According to r2SCAN, triclinic Ba6Mg11F34 (space group No. 2) has a mean vibrational wavenumber of the Ba sublattice of 98 cm-1, a mean vibrational wavenumber of the Mg sublattice of 359 cm-1 and a mean vibrational wavenumber of the F sublattice of 282 cm-1.
At the r2SCAN+rVV10 level, orthorhombic KInBr4 (space group No. 52) shows a mean vibrational wavenumber of the K sublattice of 101 cm-1, a mean vibrational wavenumber of the In sublattice of 133 cm-1 and a mean vibrational wavenumber of the Br sublattice of 94 cm-1.
According to r2SCAN+U, Mn(HSO4)2 (space group P21/c) has a mean vibrational wavenumber of the Mn sublattice of 183 cm-1, a mean vibrational wavenumber of the H sublattice of 1632 cm-1, a mean vibrational wavenumber of the S sublattice of 682 cm-1 and a mean vibrational wavenumber of the O sublattice of 504 cm-1.
At the r2SCAN level, CaTi5O11 (space group Pnma) shows a mean vibrational wavenumber of the Ca sublattice of 195 cm-1, a mean vibrational wavenumber of the Ti sublattice of 320 cm-1 and a mean vibrational wavenumber of the O sublattice of 429 cm-1.